YScPd4Zn2 (R-3m) by DFT-r2SCAN -> Y 4d orbital occupancy per atom 2.1, Y 4d-band center vs. E_F (occupied states) -2.64 eV, Sc 3d orbital occupancy per atom 1.8, Sc 3d-band center vs. E_F (occupied states) -2.84 eV, Pd 4d orbital occupancy per atom 9.4, Pd 4d-band center vs. E_F (occupied states) -3.39 eV
Mn₃B₄ (Immm), at 600 K by DFT-r2SCAN -> upper cut-off frequency enclosing 50% of the integrated spectral thermal conductivity κ(ω) for 100 nm grains 151 cm-1, upper cut-off frequency enclosing 90% of the integrated spectral thermal conductivity κ(ω) for 100 nm grains 247 cm-1
LaGaAl44Si14 (P4/m) by DFT-r2SCAN -> mean atomic volume 15.8 Å³/atom
Pd₃Au₃Zn₂ (P6̄2m) by DFT-r2SCAN -> electric field gradient V_zz at Pd 5.81 ×10²¹ V/m², (V_xx − V_yy)/V_zz at the Pd site 0.36, absolute value of the nuclear quadrupole coupling constant of palladium 92.7 MHz, frequency of the uppermost Pd NQR line 27.2 MHz, electric field gradient V_zz at Zn 3.14 ×10²¹ V/m², (V_xx − V_yy)/V_zz at the Zn site 0.00
InAlSeS₂ (Cmc2₁) by r2SCAN+rVV10 -> K/μ 1.82, v_l 4.02 km s⁻¹, shear sound velocity 2.26 km s⁻¹, average sound velocity 2.52 km s⁻¹, Θ_D 262 K, minimal lattice thermal conductivity (k_min) 0.58 W/m-K
Hf6Zn6O (Fd-3m) by DFT-r2SCAN -> real permittivity ε′ at 633 nm 3.8, imaginary part of the dielectric function at 633 nm 23
Li6BrCl5 (C2/m) by DFT-r2SCAN -> E_hull 7 meV per atom, cohesive energy (E_coh) 3.45 eV atom⁻¹, crystallographic density D_x 2.38 g/cm3
Ca₂Pd₂Ge (Fdd2) by DFT-r2SCAN -> ⟨q_Bader⟩(Ca) 1.38 e, ⟨q_Bader⟩(Pd) -1.08 e, ⟨q_Bader⟩(Ge) -0.60 e
Tl₂HfBr₆ (R3̄) by r2SCAN+rVV10 shifted to the HSE06 gap -> refractive index at 589 nm (E ⊥ c) 2.21, real part of the refractive index for E ∥ c at 589 nm 2.18
Rb₄Re₆S₁₃ (C2/c) by r2SCAN+rVV10 -> E_hull 4 meV per atom, cohesive energy (E_coh) 4.87 eV atom⁻¹, crystallographic density D_x 5.59 g/cm3, formation energy E_f calculated with spin–orbit coupling (SOC) -0.880 eV atom⁻¹
Rb₄Mg₃H₁₀ (Cmce), H-site vacancy, site 8f at 0 0.24 0.36 by r2SCAN with HSE06 band edges -> transition level ε(1+/0) measured from the VBM 2.71 eV, transition level ε(1+/0) measured down from the CBM 1.75 eV, transition level ε(0/1-) measured from the VBM 3.91 eV, transition level ε(0/1-) measured down from the CBM 0.55 eV
La₂CuGa₃ (P6̄m2) by DFT-r2SCAN -> ε_2^inter(0.5 eV) 56, ε_2^inter(0.75 eV) 52, ε_2^inter(1 eV) 28, ε_2^inter(1.25 eV) 16, ε_2^inter(1.5 eV) 24, ε_2^inter(2 eV) 13